Computed values

| formula | symmetry | system | functional | cubic force at classical thermal amplitudes (% of harmonic) | percent of heat-carrying phonon scattering due to four-phonon processes | percentage of lattice thermal conductivity from wave-like tunnelling |
|---|---|---|---|---|---|---|
| Cs2MnTe2 | Ibam | at 300 K | r2SCAN+rVV10 | 27 | 12 | 11 |